Calculated properties

| Compound | Symmetry | System | Theory | Remark | Result |
|---|---|---|---|---|---|
| Li3Zn2SbO6 | C2/m | W replacing Sb | r2SCAN with HSE06 band edges | - | PL band width W(300 K) for hole capture by the 0 state 0.72 eV |
| pyrochlore Lu2Sn2O7 | - | Zr replacing Lu | r2SCAN with HSE06 band edges | - | PL band width W(300 K) for hole capture by the 0 state 0.62 eV |
| BaYAgTe3 | Cmcm | Zr replacing Y | r2SCAN+rVV10 with HSE06 band edges | further charges may be stable | PL band width W(300 K) for hole capture by the 0 state 0.25 eV |
| ilmenite-type ZnTiO3 | R-3 | Nb replacing Ti | r2SCAN with HSE06 band edges | - | PL band width W(300 K) for hole capture by the 0 state 0.55 eV |
| BaGa2As2 | P21/c | missing Ga atom, Wyckoff position 4e at (0.44, 0.01, 0.76) | r2SCAN+rVV10 with HSE06 band edges | - | PL band width W(300 K) for hole capture by the -3 state 0.30 eV |
| anorpiment (As2S3) | - | As antisite on the S site, site multiplicity 2, Wyckoff letter i, coordinates 0.5, 0.12, 0.76 | r2SCAN+rVV10 with HSE06 band edges | - | PL band width W(300 K) for hole capture by the -1 state 0.38 eV |
| Ba2LaBiO6 | C2/m | O vacancy, site 4i at 0.27 0 0.19 | r2SCAN with HSE06 band edges | further charges may be stable | PL band width W(300 K) for hole capture by the 0 state 0.58 eV |
| rock-salt SrSe | Fm-3m | Sr vacancy | r2SCAN+rVV10 with HSE06 band edges | - | emission FWHM at 300 K for electron capture in charge state -1 0.36 eV |
| kyanite (Al2SiO5) | - | Mg replacing Al, site multiplicity 2, Wyckoff letter i, coordinates 0.45, 0.7, 0.7 | r2SCAN with HSE06 band edges | further charges may be stable | emission FWHM at 300 K for electron capture in charge state 0 0.86 eV |
| Zr2ON2 | P1 | interstitial N | r2SCAN with HSE06 band edges | further charges may be stable | PL band width W(300 K) for hole capture by the 0 state 0.56 eV |
| CaZnF4 | I41/a | Ca on Zn's site | r2SCAN with HSE06 band edges | - | emission FWHM at 300 K for electron capture in charge state +1 1.04 eV |
| YAlF6 | Fm-3m | Al antisite on the Y site | r2SCAN with HSE06 band edges | further charges may be stable | emission FWHM at 300 K for electron capture in charge state +1 1.10 eV |
| FeAsS | P21/c | missing Fe atom | r2SCAN with HSE06 band edges | further charges may be stable | PL band width W(300 K) for hole capture by the 0 state 0.21 eV |
| Li4UO5 | I4/m | interstitial O | r2SCAN with HSE06 band edges | - | PL band width W(300 K) for hole capture by the -2 state 0.73 eV |
| Ca3Ge2P4 | P21/c | Si on P's site, site 4e at 0.49 0.2 0.77 | r2SCAN with HSE06 band edges | - | emission FWHM at 300 K for electron capture in charge state 0 0.25 eV |
| Cd2BeO3 | Cmc21 | Li replacing Be | r2SCAN with HSE06 band edges | - | emission FWHM at 300 K for electron capture in charge state 0 0.59 eV |